{"compound": "CrMn2O6Sb", "space_group": "No. 146", "method": "r²SCAN+U", "net magnetic moment [μB per formula unit]": 0.00}
{"compound": "NNb2Se2", "space_group": "No. 166", "method": "r²SCAN+rVV10", "net magnetic moment [μB per formula unit]": 0.00}
{"compound": "BaSnS2", "space_group": "R-3", "method": "DFT-HSE06", "net magnetic moment [μB per formula unit]": 0.00}
{"compound": "Ac2MoO6Sr", "space_group": "No. 14", "method": "r²SCAN+U", "net magnetic moment [μB per formula unit]": 0.00}
{"compound": "Rb2KCoF6", "space_group": "P4/m", "method": "r²SCAN+U", "remark": "the magnetic order is undecided", "net magnetic moment [μB per formula unit]": 0.00}
{"compound": "HfN4Ti4", "space_group": "No. 87", "method": "DFT-r2SCAN", "net magnetic moment [μB per formula unit]": 0.00}
{"compound": "AgSbTe3", "space_group": "No. 194", "method": "r²SCAN+rVV10", "net magnetic moment [μB per formula unit]": 0.00}
{"compound": "CrGa2O5", "space_group": "No. 63", "method": "PBE+U", "remark": "another spin order may be lower", "net magnetic moment [μB per formula unit]": 2.0}
{"compound": "Ca3FeAlSi3O12", "space_group": "Ia-3", "method": "r²SCAN+U", "net magnetic moment [μB per formula unit]": 0.00}
{"compound": "Ag5B2F12", "space_group": "No. 2", "method": "DFT-r2SCAN", "net magnetic moment [μB per formula unit]": 0.00}
{"compound": "Hf3N5Ti", "space_group": "No. 8", "method": "DFT-r2SCAN", "net magnetic moment [μB per formula unit]": 0.00}
{"compound": "Na3PO4", "space_group": "P21", "method": "DFT-r2SCAN", "net magnetic moment [μB per formula unit]": 0.00}
{"compound": "Co4Ni16OsPt19", "space_group": "No. 82", "method": "DFT-r2SCAN", "net magnetic moment [μB per formula unit]": 31.72}
{"compound": "NbPd6V", "space_group": "No. 187", "method": "DFT-HSE06", "remark": "another spin order may be lower", "net magnetic moment [μB per formula unit]": 2.30}
{"compound": "BNi6Si2", "space_group": "No. 189", "method": "DFT-PBEsol", "net magnetic moment [μB per formula unit]": 0.00}
{"compound": "Hf3Ni2Si3", "space_group": "Cmcm", "method": "DFT-r2SCAN", "net magnetic moment [μB per formula unit]": 0.00}
{"compound": "GdPd", "space_group": "No. 63", "method": "r²SCAN0", "net magnetic moment [μB per formula unit]": 7.6}
{"compound": "FeO3Ti", "space_group": "No. 38", "method": "optB88-vdW", "remark": "another spin order may be lower", "net magnetic moment [μB per formula unit]": 4.01}
{"compound": "CPdZr2", "space_group": "No. 63", "method": "DFT-PBEsol", "net magnetic moment [μB per formula unit]": 0.00}
{"compound": "rutile VO2", "space_group": "P42/mnm", "method": "DFT-r2SCAN", "net magnetic moment [μB per formula unit]": 1.00}
{"compound": "Bi3Pt2", "space_group": "No. 167", "method": "DFT-r2SCAN", "net magnetic moment [μB per formula unit]": 0.00}
{"compound": "K2Mn2SSeTe", "space_group": "No. 8", "method": "PBEsol0", "remark": "another spin order may be lower", "net magnetic moment [μB per formula unit]": 10.00}
{"compound": "GdNi4Si2", "space_group": "No. 136", "method": "PBE+U", "remark": "another spin order may be lower", "net magnetic moment [μB per formula unit]": 7.38}
{"compound": "HgTb", "space_group": "No. 221", "method": "DFT-PBEsol", "remark": "other calculations of this phase find no net moment", "net magnetic moment [μB per formula unit]": 5.93}